r2SCAN with HSE06 band edges predicts that crystalline Zr3Hf on amorphous Al2O3 (remark: a learned potential made the glass; doubtful) has a p-type SBH of 4.669 eV. PET-OMat-S (machine-learned potential) gives rhombohedral PbCaS₂ (R-3m) (remark: without LO-TO splitting) a highest-frequency Γ mode without LO–TO splitting of 240 cm^-1. r2SCAN+rVV10 gives the PdTe (10-10) [P6₃/mmc]/Ag (110) [Fm-3m] interface a work of separation per unit area of 1.58 J/m^2, a closest atomic contact across the interface of 2.86 angstrom and a contact potential V_c of 0.743 eV. HISS gives monoclinic Sn₂MnSe₃S₃ (Cm) ((001) in-plane biaxial strain of +1.5%) a computed band gap of 0.20 eV. HSE06 predicts that monoclinic K₃CuCd₂F₉ (C2/m) has a maximum absolute local magnetic moment on Cu (atomic-sphere integration) of 0.83 μ_B. r²SCAN gives the (0001) facet of hexagonal FeGe (P6/mmm) (outermost layer a half layer of Ge, subsurface Fe₃Ge) a local magnetic moment of the topmost Fe atoms of 2.47 μ_B. mBEEF gives rhombohedral CdAl₄Sb₄Te (R3m) a computed direct gap E_g,dir of 1.685 eV. PET-OMat-S (machine-learned potential) gives orthorhombic HfVN₂ (Pmmn) (remark: not the ground state) a lowest zone-centre optic mode frequency (negative when imaginary) of -213.8 cm^-1. r²SCAN gives tetragonal LaNi₂P₂ (I4/mmm) a lowest zone-centre optic mode frequency (negative when imaginary) of 83.62 cm^-1. r²SCAN gives tetragonal MnPd₂Zn (I4/mmm) an electronic density of states at the Fermi level N(E_F) of 0.15 per eV per atom. r²SCAN predicts that the (001) surface of La2CP (P1) (ending in half a plane of La over P) has a workfunction of 1.96 eV. GFN1-xTB (tight binding) predicts that trigonal In₄NAs₃ (P3m1) (at 3 GPa) has a lowest zone-centre optic mode frequency (negative when imaginary) of -30.75 cm^-1. r²SCAN gives Sc4SbP2 (Cmcm) an average volume per atom of 21.4 Å³/atom. r²SCAN predicts that LiMgPdSn-type VFeCoAl has a N_3d(E_F) of V in states/(eV·V atom) of 0.45, a N_3d(E_F) of Fe in states/(eV·Fe atom) of 0.34, a N_3d(E_F) of Co in states/(eV·Co atom) of 0.37 and a N_3p(E_F) of Al in states/(eV·Al atom) of 0.13. r2SCAN+U gives tavorite Fe(SO₄)F (C2/c) (300 K) a ρc_v of 2.35 MJ/(m³ K). HSE06 with spin–orbit coupling gives holes in monoclinic USb₂O₆ (C2/m) a peak relaxation-time-normalized power factor at 300 K of 4.4 ×10¹⁰ W/(m K² s), a peak relaxation-time-normalized power factor at 600 K of 12 ×10¹⁰ W/(m K² s) and a peak relaxation-time-normalized power factor at 900 K of 20 ×10¹⁰ W/(m K² s).